Calculated properties

compound; symmetry; system; functional; remark; result
Ti3Mn; Immm; -; PBEsol+DMFT at 600 K with a fixed double counting; -; magnetic-ion contribution to the states at the poorer edge of the DMFT gap (0 if there is no gap or a wide band sets it) 0.00 %
C22H36CoN6O12; P-1; -; r2SCAN+rVV10; -; E_form -0.47 eV per atom
CaMn2P2; I4/mmm, tetragonal; (101) surface plane, top layer P, then Mn, from the bulk band edges; r²SCAN; -; E_vac − E_VBM 4.67 eV
Sc2VTe4; Cm, monoclinic; -; r2SCAN+rVV10; -; "vibrational contribution to the free energy at 50 K 25 meV per atom; vibrational contribution to the free energy at 100 K 20 meV per atom; vibrational contribution to the free energy at 200 K -3 meV per atom; vibrational contribution to the free energy at 298 K -37 meV per atom; vibrational contribution to the free energy at 600 K -185 meV per atom; vibrational contribution to the free energy at 1000 K -441 meV per atom"
Zr3Rh4Ge2Si2; Immm; -; r²SCAN; -; "C_abs/V of a small sphere in water (400–700 nm) 13 μm²/μm³; C_abs/V of a small sphere in water (700–1350 nm) 4.5 μm²/μm³"
Hf2TiS6; P-3m1, trigonal; +1% (0001) biaxial strain; rVV10; without LO-TO splitting; highest-frequency Γ mode without LO–TO splitting 324 cm-1
orthorhombic silicon diphosphide; Pnma, orthorhombic; -; r2SCAN+rVV10; -; "ΔE_hull 18 meV per atom; E_coh per atom 4.12 eV per atom; mass per unit volume 2.42 g/cm3"
Y3Rh2Cu; P-3m1, trigonal; -; r²SCAN; -; calculated E_gap 0.00 eV
BaBi2F8; C2/m, monoclinic; -; r²SCAN; -; E_form -3.06 eV per atom
Cd3Te2S; P3m1; -; r2SCAN+rVV10; -; "highest lattice vibrational frequency 284 cm-1; highest LO phonon frequency at Γ 284 cm-1; ⟨ωph⟩ 121 cm-1; Debye temperature from the mean phonon frequency 233 K; largest phonon band gap 23 cm-1; vibrational energy at 0 K 22.6 meV per atom"
RhIrGa2; P4/mmm, tetragonal; -; r²SCAN; -; product of resistivity and electron mean free path along the least favourable axis 15.4 ×10⁻¹⁶ Ω m²
AuInTe2; Pbcn, orthorhombic; -; r2SCAN with spin–orbit coupling; -; "VB spin splitting 0.00 meV; valence-band spin-splitting coefficient α 0.00 eV Å; spin splitting of the conduction band 0.00 meV; k-linear conduction-band spin-splitting coefficient 0.00 eV Å"